Computed values

SrCuO2 (Cmcm)
functional: r2SCAN+U
free path beyond which half of the heat is carried at 300 K by the Boltzmann equation in r2SCAN+U: 30.9 nm
share of the heat-carrying phonons' scattering that is by four-phonon collisions at 300 K by the Boltzmann equation in r2SCAN+U: 5.2 %